DFT results

Mn₂SnSiO₆ (I4̄2d)
functional: r2SCAN+U+rVV10
unit cell volume: 1813 Å³
number of formula units Z: 16
volume per atom: 11.33 Å³

BaAg₂GeS₄ (I4̄2m)
functional: r2SCAN+rVV10
unit-cell volume: 371.2 Å³
number of formula units Z: 2

LaSnAlTiO₆ (F4̄3m)
functional: DFT (PBE)
volume of the unit cell: 466.0 Å³
number of formula units Z: 4

YPdPt₄ (P6̄m2)
functional: r2SCAN meta-GGA
unit cell volume: 107.7 Å³
number of atoms in the cell: 6